{"formula": "orthorhombic AlZn2CaSi", "sg": "Imm2, orthorhombic", "xc": "HSE06", "Debye characteristic temperature from elastic data [K]": 445.1}
{"formula": "tetragonal Al2ZnGeN4", "sg": "I-42m, tetragonal", "xc": "strained cells' stresses (r2SCAN)", "longitudinal elastic constant supplied to AMSET [GPa]": 356}
{"formula": "non-crystalline O0.6In0.4", "xc": "r2SCAN+rVV10", "remark": "a learned potential made the glass", "harmonic cV at 100 K [J/(g K)]": 0.165, "harmonic cV at 150 K [J/(g K)]": 0.238, "harmonic cV at 200 K [J/(g K)]": 0.292, "harmonic cV at 250 K [J/(g K)]": 0.331, "harmonic cV at 300 K [J/(g K)]": 0.359, "harmonic cV at 400 K [J/(g K)]": 0.392}
{"formula": "amorphous Zr54Hf38Lu8 oxide", "xc": "r2SCAN+rVV10", "remark": "a learned potential made the glass", "harmonic cV at 500 K [J/(g K)]": 0.407, "harmonic cV at 600 K [J/(g K)]": 0.421}
{"formula": "orthorhombic W5NbTa3", "sg": "Imm2, orthorhombic", "xc": "r2SCAN", "ΔHf [eV atom⁻¹]": -0.06}
{"formula": "orthorhombic PuNiTlS3", "sg": "Cmcm, orthorhombic", "xc": "r2SCAN", "magnitude of the Ni spin magnetic moment with spin-orbit coupling [μB]": 1.02, "magnitude of the Pu spin magnetic moment with spin-orbit coupling [μB]": 4.05, "magnitude of the S spin magnetic moment with spin-orbit coupling [μB]": 0.13, "total spin moment (SOC included) [μB per formula unit]": 2.85}
{"formula": "MgO", "case": "As_i diffusion, singly negative", "xc": "HSE06", "ΔEm for 3D migration [eV]": 0.99}
{"formula": "Zr4AgIn5", "sg": "P4/mmm", "xc": "r2SCAN", "ΔHf [eV atom⁻¹]": -0.35}